DFT results

Task: estimate the r2SCAN and r2SCAN+rVV10 result for Ag2HgSiTe2Se2 (C2).
Answer: static dielectric constant 16.0

Q: What does DFT (PBEsol) give for 27R-carborundum (under uniaxial strain of +1% in the [0001] direction)?
A: The static dielectric constant is 10.7.
Experimentally, unstrained SiC (phase not stated) has a static permittivity of 9.66 (single crystal, 300 K).

Task: estimate the DFT (PBEsol) result for AlGaSiO<sub>5</sub> (No. 36).
Answer: static dielectric constant 16.1

Q: What does r2SCAN meta-GGA give for SrTaSbO6 (P-31c)?
A: The static dielectric constant is 12.3.

Task: estimate the r2SCAN and r2SCAN+rVV10 result for defect chalcopyrite CdGa2Se4 (I-4).
Answer: static dielectric constant 9.8
Measurements on it find a static permittivity of 8.2 (along c).

Q: What does r2SCAN meta-GGA give for KErO<sub>2</sub> (No. 166)?
A: The static dielectric constant is 13.1.

Q: What does r2SCAN meta-GGA give for Ba<sub>3</sub>NF<sub>3</sub> (No. 11)?
A: The static dielectric constant is 27.6.

Q: What does DFT (PBEsol) give for CuGa<sub>2</sub>S<sub>3</sub>Br (No. 8) (remark: doubtful)?
A: The static dielectric constant is 9.2.